Ba2GaAsO (space group P21/m) by HSE06 hybrid DFT → calculated min. direct gap 0.49 eV, calculated band gap with SOC 0.33 eV, calculated smallest direct gap including spin–orbit coupling (SOC) 0.49 eV
HoITe (space group Pmmn) by HSE06 hybrid DFT (remark: 4f levels left out) → calculated min. direct gap 2.01 eV, calculated band gap with SOC 1.73 eV, calculated smallest direct gap including spin–orbit coupling (SOC) 1.76 eV
BiPt9Y2 (space group P4/mmm) by r2SCAN meta-GGA → wavelength of the reflectance dip 540 nm, dip reflectivity R_dip 53 %
Mo3S8W (space group P6_3/mmc) by HSE06+D3 → ΔEf -0.95 eV atom⁻¹
AlPt7 (space group Fm-3m) by r2SCAN meta-GGA → theoretical density 19.19 g/cm3, energy above the convex hull of competing phases 27 meV per atom, cohesive energy (E_coh) 5.75 eV atom⁻¹, electronic DOS g(EF) 1.16 per eV per atom
C18H8F2S2 (space group P21/c) by r²SCAN+rVV10 shifted to the HSE06 gap → long-wavelength refractive index 2.03, optical permittivity ε_opt 4.13, n at 589 nm 2.16, long-wavelength birefringence 0.466, Δn at 589 nm 0.578, Abbe number Vd 9.3
MgPd4Ti2Zn (space group R-3m) by r2SCAN meta-GGA → Re εr at 633 nm wavelength -3.0, Im(ε) at 633 nm 16
SeTa2 (space group P4/nmm) by r²SCAN+rVV10 → interlayer sliding barrier 7.87 meV/Å^2, interlayer slip barrier (harder-to-shear interface if there are two) 7.87 meV/Å^2